Simulation summary

Compound	Space group	Method	Distance to the convex hull [meV/atom]	Cohesion energy [eV/atom]	ρ<sub>calc</sub> [g/cc]	Formation enthalpy with spin-orbit coupling [eV/atom]
Cs3 Cu3 S8 Ta2	C2	r²SCAN+rVV10	6	4.67	4.65	-1.168